First-principles data

With HSE, we obtain for a neutral Cu vacancy (site 3 of 6) in Cu11Ga3 [Pm] (28-atom cell) a density of states within about 0.4 eV of the Fermi level of 0.245 states/eV per atom.